DFT results

r2SCAN shifted to the HSE06 gap gives Li3CuF7 [Cm] a calculated absorption edge offset above Eg of 0.08 eV, a direct absorption edge (α = 10 μm⁻¹) of 1.03 eV, a linear absorption coefficient (direct transitions, 589 nm) of 8.8 per μm and a maximum theoretical PV efficiency for a 0.5-micrometer-thick absorber (direct absorption only) of 27.9 %. HSE06 predicts that TiW2S6 [P-6m2, No. 187] has a calculated VBM–CBM gap of 0.0 eV. r2SCAN+rVV10 gives SnLa4SbN [Cmcm, No. 63] a density of electronic states at εF of 0.47 per eV per atom. r2SCAN predicts that PbAlF5 [I4/m] has a me* in the ab plane of 0.88 m₀ and a conduction-band effective mass along c of 1.0 m₀. r2SCAN+rVV10 shifted to the HSE06 gap gives PbAs2Se4 [R-3m] a calculated absorption edge offset above Eg of 0.34 eV, a direct absorption edge (α = 10 μm⁻¹) of 1.53 eV, a linear absorption coefficient (direct transitions, 589 nm) of 53 per μm and a maximum theoretical PV efficiency for a 0.5-micrometer-thick absorber (direct absorption only) of 22.3 %. r2SCAN+rVV10 predicts that PaCeSe4 [P4/mmm, No. 123] has a Ce atomic magnetic moment μ(Ce) of 0.91 Bohr magnetons and a Pa atomic magnetic moment μ(Pa) of 0.16 Bohr magnetons. r2SCAN predicts that the (001) surface of Sc4Bi2O [I4/mmm] (ending in Sc over Bi) has a Δz of surface Sc (positive away from the slab center) of -0.38 angstrom. r2SCAN+rVV10 shifted to the HSE06 gap predicts that Cu3(TeO3)2I2 [C2/m] has a calculated absorption edge offset above Eg of 0.25 eV, a direct absorption edge (α = 10 μm⁻¹) of 2.90 eV, a linear absorption coefficient (direct transitions, 589 nm) of 0.00 per μm and a maximum theoretical PV efficiency for a 0.5-micrometer-thick absorber (direct absorption only) of 6.4 %. r2SCAN+rVV10 predicts that NbSTe [Cm, No. 8] has a V/N of 24 Å³/atom. r2SCAN predicts that SrScAg2Ga2 [P-3m1] (+2.25% uniaxial strain along [0001]) has a lattice constant a of 4.532 angstrom, a unit-cell edge length c of 7.604 angstrom, a density of 5.987 g/cc, an average nearest-neighbour interatomic distance of 2.829 angstrom, a smallest first-neighbour distance of strontium of 3.528 angstrom and a first-shell Sr bond distance (max.) of 3.802 angstrom. r2SCAN with HSE06 band edges predicts that a Mg dopant on a Ga site in ordered Ga0.25Al1.75O3 [R-3, No. 148] (growth conditions most conducive to defect formation) (remark: further charges may be stable) has a defect formation energy at the valence band maximum (q = +1) of 2.45 eV, a defect formation energy at the valence band maximum (q = 0) of 1.94 eV and a defect formation energy at the valence band maximum (q = -1) of 3.46 eV. HSE06+D3 gives SeBr3 [Cm, No. 8] a calculated VBM–CBM gap of 2.3 eV.